Computed values

With r²SCAN+rVV10, we obtain for Mn2VS6 in #12 an electronic density of states at the Fermi level N(E_F) of 0.43 per eV per atom.
Calculations on Ti3W2MoB4 in #38 with r²SCAN yield an electronic density of states at the Fermi level N(E_F) of 0.32 per eV per atom.
With r²SCAN, we obtain for Mo2Mn3Ni in #194 an electronic density of states at the Fermi level N(E_F) of 0.71 per eV per atom.
With r²SCAN, we obtain for SrNi2Zn in #166 an electronic density of states at the Fermi level N(E_F) of 0.52 per eV per atom.
With r²SCAN, we obtain for RhZn5 in #71 an electronic density of states at the Fermi level N(E_F) of 0.20 per eV per atom.
With r²SCAN, we obtain for MgIr2Cu in C2/m an electronic density of states at the Fermi level N(E_F) of 0.74 per eV per atom.
With r²SCAN, we obtain for EuPd3Al2 in #191 an electronic density of states at the Fermi level N(E_F) of 0.43 per eV per atom.
Calculations on W2Rh3B5 in #44 with r²SCAN yield an electronic density of states at the Fermi level N(E_F) of 0.36 per eV per atom.